GGA-PBEsol predicts that Sn4Ca (#139) has a product of resistivity and electron mean free path along the c direction of 10.62 10⁻¹⁶ Ω m².
r²SCAN predicts that OsO2 (osmium dioxide) (#136) has a product of resistivity and electron mean free path along the c direction of 19.92 10⁻¹⁶ Ω m².